Crystal & Space group & Functional & Result \\
\hline
SnCuDy$_3$Se$_7$ & P6$_3$ & r2SCAN & rms displacement along one axis at 0 K (Dy) 0.039 Å; rms displacement along one axis at 0 K (Cu) 0.055 Å; rms displacement along one axis at 0 K (Sn) 0.038 Å; rms displacement along one axis at 0 K (Se) 0.044 Å \\
YAlTeO$_6$ & P$\bar{3}$1c & r2SCAN & rms displacement along one axis at 0 K (Y) 0.036 Å; rms displacement along one axis at 0 K (Al) 0.043 Å; rms displacement along one axis at 0 K (Te) 0.028 Å; rms displacement along one axis at 0 K (O) 0.052 Å \\
YSn$_2$ & Cmcm & r2SCAN & rms displacement along one axis at 0 K (Y) 0.040 Å; rms displacement along one axis at 0 K (Sn) 0.040 Å \\
In$_2$GaAs$_3$ & I$\bar{4}$m2 & r2SCAN+rVV10 & rms displacement along one axis at 0 K (In) 0.041 Å; rms displacement along one axis at 0 K (Ga) 0.045 Å; rms displacement along one axis at 0 K (As) 0.042 Å \\
AlSiP$_3$ & Pnma & r2SCAN & rms displacement along one axis at 0 K (Al) 0.054 Å; rms displacement along one axis at 0 K (Si) 0.047 Å; rms displacement along one axis at 0 K (P) 0.046 Å \\
CsMgCl$_3$ & P6$_3$/mmc & r2SCAN+rVV10 & rms displacement along one axis at 0 K (Cs) 0.052 Å; rms displacement along one axis at 0 K (Mg) 0.061 Å; rms displacement along one axis at 0 K (Cl) 0.061 Å \\
pyrochlore In$_2$Ir$_2$O$_7$ & - & r2SCAN & rms displacement along one axis at 0 K (In) 0.036 Å; rms displacement along one axis at 0 K (Ir) 0.025 Å; rms displacement along one axis at 0 K (O) 0.057 Å \\
BaNb8O14 & Pbam & r2SCAN & rms displacement along one axis at 0 K (Ba) 0.036 Å; rms displacement along one axis at 0 K (Nb) 0.030 Å; rms displacement along one axis at 0 K (O) 0.053 Å \\
Nb3AsTe3 & P63/m & r2SCAN & rms displacement along one axis at 0 K (Nb) 0.036 Å; rms displacement along one axis at 0 K (As) 0.036 Å; rms displacement along one axis at 0 K (Te) 0.035 Å \\
Sr$_3$As$_4$ & Fdd2 & r2SCAN+rVV10 & rms displacement along one axis at 0 K (Sr) 0.044 Å; rms displacement along one axis at 0 K (As) 0.045 Å \\
Ca$_3$Ga$_4$O$_9$ & Cmm2 & r2SCAN & rms displacement along one axis at 0 K (Ca) 0.050 Å; rms displacement along one axis at 0 K (Ga) 0.038 Å; rms displacement along one axis at 0 K (O) 0.058 Å \\
Sr$_5$Sn$_3$ & I4/mcm & r2SCAN & rms displacement along one axis at 0 K (Sr) 0.049 Å; rms displacement along one axis at 0 K (Sn) 0.043 Å \\